First-principles data

AgGaSeTe (I212121) by r²SCAN => lowest optical phonon at the zone centre (negative if imaginary) 22.74 cm⁻¹, mean linear thermal expansion coefficient at 300 K 7.406 10⁻⁶/K, mean Grüneisen parameter at 300 K 0.774, heat capacity at constant pressure at 300 K 96.52 J/(mol K), entropy at 298.15 K 173.00 J/(mol K)
HfSiO4 (I41/amd) by harmonic phonons in HSE06 (as a correction to r2SCAN's) => ratio of the lowest phonon gap's upper edge to its lower (1 if there is no gap) by HSE06 1.02, zero-point energy by HSE06 88.6 meV per atom, vibrational entropy at 298 K by HSE06 90.0 J/(mol K), harmonic heat capacity at 298 K by HSE06 99.0 J/(mol K)
Co₅Hf₆ (Immm, #71) by r²SCAN => energy above hull 98 meV/atom, cohesive energy 5.90 eV/atom, states at Fermi level 0.50 per eV per atom, unenhanced Sommerfeld coefficient 13.0 mJ/(mol K²), density 12.27 g/cm³, formation energy with spin-orbit coupling -0.286 eV/atom
In₄Ni₈Ca₃ (P6₃mc, #186) by r²SCAN => energy above hull 6 meV/atom, cohesive energy 3.81 eV/atom, states at Fermi level 0.66 per eV per atom, unenhanced Sommerfeld coefficient 23.1 mJ/(mol K²), density 6.78 g/cm³